Simulation summary

compound & space group & functional & excess of the least direct gap over the band gap by DD-r2SCANH [eV] \\
\hline
Na2SO4 & Pnma & DD-r2SCANH & 0.04 \\
CuMg2InSe4 & I-42m & DD-r2SCANH with spin-orbit coupling & 0.00 \\
monoclinic As1 Ba8 Bi3 Se2 & No. 5 & DD-r2SCANH with spin-orbit coupling & 0.00 \\
monoclinic La1 Na1 Se2 & No. 12 & DD-r2SCANH with spin-orbit coupling & 0.04 \\
pyrochlore scandium digermanate & - & DD-r2SCANH with spin-orbit coupling & 0.11 \\
orthorhombic B3 Ge1 Na1 & No. 58 & DD-r2SCANH with spin-orbit coupling & 0.12 \\
trigonal Bi1 Ga1 O6 Te1 & No. 149 & DD-r2SCANH with spin-orbit coupling & 0.03 \\
TlPF6 & R-3 & DD-r2SCANH with spin-orbit coupling & 0.07 \\
rock-salt muriate of potash & No. 225 & DD-r2SCANH & 0.00 \\